DFT results

According to r2SCAN meta-GGA, TaCo6Ga5 (#65) has a Co–Ga nearest-neighbor distance of 2.49 Å and a Ta–Co nearest-neighbor distance of 2.53 Å.

At the r²SCAN+rVV10 level, C17H18O2 (#4) shows a C–H nearest-neighbor distance of 1.08 Å, a C–O nearest-neighbor distance of 1.21 Å and a distance between nearest carbon atoms of 1.34 Å.